Calculated properties

AgAu [Pmma], lattice fixed to that of PdAu / N12 / lowest optical-branch frequency at the BZ center (negative for an imaginary mode): 63.62 cm⁻¹
CsTaBr6 [R-3] / PET-MAD-S 1.6 (machine-learned potential) / lowest optical-branch frequency at the BZ center (negative for an imaginary mode): 20.47 cm⁻¹
CuHfN2 [P3m1] / DFT-PBEsol / lowest optical-branch frequency at the BZ center (negative for an imaginary mode): 86.80 cm⁻¹
TaCo2In [Fm-3m] / MACE-MPA-0 (machine-learned potential) / lowest optical-branch frequency at the BZ center (negative for an imaginary mode): 156.3 cm⁻¹
PbP2O6 [C2/m] / DFT-PBEsol / lowest optical-branch frequency at the BZ center (negative for an imaginary mode): -488.6 cm⁻¹ / relative permittivity εr (electronic contribution, averaged over directions): 3.358 / static refractive index n(0) averaged over directions: 1.832 [experimental value: PbP2O6 (amorphous): refractive index 1.772 (at 546.06 nm, melt-quenched glass)]
IrAu3 [Pm-3m] / PET-OMat-S (machine-learned potential) / lowest optical-branch frequency at the BZ center (negative for an imaginary mode): 89.23 cm⁻¹
CaLu2O4 [Fd-3m] / SevenNet-0 (machine-learned potential) / lowest optical-branch frequency at the BZ center (negative for an imaginary mode): 71.71 cm⁻¹
In2Sb2S3Se3 [R3m], biaxially strained by -1% in the (0001) plane / rVV10 / lowest optical-branch frequency at the BZ center (negative for an imaginary mode): 20.01 cm⁻¹